First-principles data

compound; symmetry; theory; result
La6Ir3Pt; P21/m; r²SCAN; "occupation n_5d per Pt atom 9.0; band center ε_5d − EF of occupied Pt states -3.22 eV"
Sr3Sc2TeO9; #164; r²SCAN; "occupation n_3d per Sc atom 1.3; Sc 3d-band center vs. VBM (occupied states) -2.53 eV; occupation n_5s per Te atom 0.6; Te 5s-band center vs. VBM (occupied states) -9.55 eV; occupation n_5p per Te atom 1.2; Te 5p-band center vs. VBM (occupied states) -5.76 eV"
Sr2InGe2; #127; r²SCAN; "occupation n_4p per Ge atom 3.4; band center ε_4p − EF of occupied Ge states -1.98 eV"
Rb3PbNp3Se8; #166; r²SCAN+rVV10; "occupation n_5f per Np atom 4.0; Np 5f-band center vs. VBM (occupied states) -1.16 eV; occupation n_4p per Se atom 4.6; Se 4p-band center vs. VBM (occupied states) -2.45 eV"
Ni13As2; #2; r²SCAN; "occupation n_3d per Ni atom 8.8; band center ε_3d − EF of occupied Ni states -2.18 eV; occupation n_4s per As atom 1.7; band center ε_4s − EF of occupied As states -12.63 eV; occupation n_4p per As atom 3.8; band center ε_4p − EF of occupied As states -5.69 eV"
Zr3Pd2N; Cmmm; r²SCAN; "occupation n_4d per Zr atom 2.8; band center ε_4d − EF of occupied Zr states -2.55 eV; occupation n_4d per Pd atom 9.2; band center ε_4d − EF of occupied Pd states -3.60 eV; occupation n_2p per N atom 4.1; band center ε_2p − EF of occupied N states -4.89 eV"
LuSF; R-3m; r²SCAN; "occupation n_5d per Lu atom 1.5; Lu 5d-band center vs. VBM (occupied states) -4.08 eV; occupation n_4f per Lu atom 14; Lu 4f-band center vs. VBM (occupied states) -3.74 eV; occupation n_3p per S atom 4.8; S 3p-band center vs. VBM (occupied states) -1.87 eV"
BaIr2Ge2; #14; r²SCAN; "occupation n_4p per Ge atom 3.0; band center ε_4p − EF of occupied Ge states -3.71 eV"
Sr2PdAu4Ga3; #115; r²SCAN; "occupation n_4d per Pd atom 9.5; band center ε_4d − EF of occupied Pd states -2.29 eV; occupation n_5d per Au atom 9.6; band center ε_5d − EF of occupied Au states -4.96 eV; occupation n_4s per Ga atom 1.5; band center ε_4s − EF of occupied Ga states -6.35 eV"
Ca(VO)2(PO4)2; #43; r²SCAN+U; "occupation n_3d per V atom 2.9; V 3d-band center vs. VBM (occupied states) -3.11 eV; occupation n_3p per P atom 1.0; P 3p-band center vs. VBM (occupied states) -6.20 eV; occupation n_2p per O atom 5.0; O 2p-band center vs. VBM (occupied states) -3.79 eV"
La2NiTe; R-3m; r²SCAN+rVV10; "occupation n_5s per Te atom 1.6; band center ε_5s − EF of occupied Te states -11.40 eV; occupation n_5p per Te atom 4.4; band center ε_5p − EF of occupied Te states -3.10 eV"
La3Ru2Ga3; #12; r²SCAN; "occupation n_5d per La atom 2.1; band center ε_5d − EF of occupied La states -2.13 eV; occupation n_4f per La atom 0.2; band center ε_4f − EF of occupied La states -1.33 eV; occupation n_4d per Ru atom 7.4; band center ε_4d − EF of occupied Ru states -2.11 eV"
Co6AuP4; P-6m2; r²SCAN; "occupation n_3d per Co atom 8.0; band center ε_3d − EF of occupied Co states -2.30 eV; occupation n_5d per Au atom 9.5; band center ε_5d − EF of occupied Au states -5.39 eV; occupation n_3p per P atom 3.7; band center ε_3p − EF of occupied P states -5.81 eV"
Sc2Zn6Ge3; #189; r²SCAN; "occupation n_4p per Ge atom 3.9; band center ε_4p − EF of occupied Ge states -3.62 eV"
SrCa3Si4; Pmm2; r²SCAN; "occupation n_3p per Si atom 3.6; band center ε_3p − EF of occupied Si states -2.76 eV"
BaCd11; #141; r²SCAN; "occupation n_5p per Ba atom 6.0; band center ε_5p − EF of occupied Ba states -14.14 eV; occupation n_4d per Cd atom 10; band center ε_4d − EF of occupied Cd states -9.42 eV"